DFT results

The 121Sb Mössbauer spectrum of TaSb2 [C2/m] was studied in r2SCAN meta-GGA, where its mean isomer shift against InSb equals 0.35 mm/s.

Within r2SCAN meta-GGA, the 121Sb Mössbauer parameters of LaRh<sub>3</sub>Sb<sub>2</sub> [#12] is found to have a mean isomer shift against InSb of 2.11 mm/s.

Within r2SCAN+rVV10, the 121Sb Mössbauer parameters of CaSc<sub>4</sub>Sb<sub>5</sub> [#71] is found to have a mean isomer shift against InSb of 1.05 mm/s.

Within r2SCAN+rVV10, the 121Sb Mössbauer parameters of K<sub>2</sub>SrCdSb<sub>2</sub> [#26] is found to have a mean isomer shift against InSb of 0.96 mm/s.

Within r2SCAN meta-GGA, the 121Sb Mössbauer parameters of La<sub>2</sub>MnRh<sub>4</sub>Sb<sub>3</sub> [#115] is found to have a mean isomer shift against InSb of 2.24 mm/s.

Within r2SCAN+rVV10, the 121Sb Mössbauer spectrum of SrRuSb2 [P4/nmm] is found to have a mean isomer shift against InSb of 0.04 mm/s.

Within r2SCAN meta-GGA, the 121Sb Mössbauer spectrum of NiAuSb4 [P21/c] is found to have a mean isomer shift against InSb of -1.44 mm/s.